Simulation summary

Within r2SCAN, Al3ZnAu4Sr2 (P-4m2) is found to have a unit cell volume of 212.9 Å³, a number of formula units Z of 1 and a volume per atom of 21.29 Å³.
Within PET-OMat-S+D3(BJ) (machine-learned potential), CaNa2Se2 (Ibam) is found to have a unit cell volume (20 atoms) of 575.6 Å³ and a volume per atom of 28.78 Å³.